| formula | symmetry | functional | result |
|---|---|---|---|
| In3AlNAs3 | P3m1 | GFN1-xTB (tight binding) | unit cell volume 181.5 Å³; number of atoms in the cell 8 |
| Sr2CuSn3 | Cm | DFT (r2SCAN) | volume of the conventional unit cell (Z = 2) 334.1 Å³ |
| K2InBiI6 | R3 | DFT-PBEsol | volume of the conventional unit cell (hexagonal axes) 1356 Å³; number of atoms in the cell 30; volume per atom 45.20 Å³ |
| Cu2GaBSe4 | Ama2 | PET-MAD-S 1.6 (machine-learned potential) | volume of the unit cell 621.6 Å³; number of formula units Z 4; volume per atom 19.42 Å³ |
| MgYCu2 | Fm-3m | WC | cell volume V (16 atoms) 275.4 Å³ |
| ε-iron monosilicide | P2_13 | PET-MAD-S 1.6+D3(BJ) (machine-learned potential) | cell volume V 84.37 Å³; number of formula units Z 4 |
| SnI3 | R-3 | DFT (LDA) | unit cell volume (hexagonal axes, 24 atoms) 1011 Å³ |
| TaPbS2 | Cmcm | DFT-PBEsol | volume of the unit cell (16 atoms) 339.9 Å³ |
| SrPbMo2O8 | I-4 | DFT-PBEsol | volume of the unit cell 349.4 Å³; number of formula units Z 2 |
| ZnTeO4 | P2/c | DFT (r2SCAN) | volume of the conventional unit cell (Z = 2) 133.8 Å³; volume per atom 11.15 Å³ |
| SnPbSe4O12 | P-1 | PBEsol+D3(BJ) | unit cell volume (Z = 1) 269.9 Å³ |
| Na6Ba2Mg | C2/m | DFT (r2SCAN) | unit cell volume (Z = 2) 752.4 Å³; volume per atom 41.80 Å³ |